First-principles data

Within HSEsol, monoclinic Ta₇VC₄ [Pm] is found to have a volume of the unit cell of 157.7 Å³ and a number of formula units Z of 1.
hexagonal rhenium tetraboride (ReB₄) [P6₃/mmc] was studied in BLYP, where its cell volume (Z = 2) equals 83.20 Å³.
Within DFT (PBE), tetragonal DyNi₉P₂ [I4₁/amd] is found to have a unit-cell volume of 574.6 Å³ and a number of atoms in the cell of 48.
Within PET-OMat-S (machine-learned potential), tetragonal V₂Ni₅Pd [I4/mmm] is found to have a conventional cell volume (Z = 2) of 190.7 Å³ and a volume per atom of 11.92 Å³.
rhombohedral CaTi₂O₂N₂ [R3̄m] was studied in rev-vdW-DF2, where its unit-cell volume (hexagonal axes, 21 atoms) equals 259.6 Å³.
rhombohedral ordered In₀.₈Al₀.₂P₀.₆As₀.₄ [R3m] was studied in GFN1-xTB (tight binding), where its volume of the unit cell (hexagonal axes) equals 768.7 Å³ and its number of atoms in the cell equals 30.
FeNiB2 [Pmc21] was studied in SevenNet-0 (machine-learned potential), where its unit-cell volume equals 63.09 Å³ and its number of atoms in the cell equals 8.
Within r2SCAN+SOC, trigonal Cs₂TaBr₆ [P3̄m1] is found to have a unit-cell volume (9 atoms) of 318.1 Å³.
vacancy-ordered double perovskite caesium hafnium chloride was studied in r2SCAN+U, where its unit cell volume (36 atoms) equals 1155 Å³ and its volume per atom equals 32.09 Å³.
Within DFT (r2SCAN), tetragonal B₂NAs [P4̄m2] is found to have a unit-cell volume (4 atoms) of 38.28 Å³.
Within DFT (PBEsol), tetragonal Sr₂Au₂NiO₂Se₂ [I4/mmm] is found to have a unit-cell volume of 309.4 Å³ and a number of formula units Z of 2.
Within DFT (LDA), tetragonal Sc₄Rh₃Cu [P4/mmm] is found to have a unit cell volume of 126.6 Å³ and a number of atoms in the cell of 8.